Simulation summary

r2SCAN meta-GGA run on intermetallic VZnSn4 (P4/mcc, No. 124) finished: net magnetic moment = 0.00 μB/formula unit